Q: What does PBEsol+D3(BJ)-ATM give for a neutral vacancy on the C sublattice (V(C)) (site 3 of 5) in C₇GeSi₈ (Pmm2, no. 25) (supercell size: 32 atoms)?
A: The density of states within about 0.4 eV of the Fermi level is 0.097 states/eV per atom.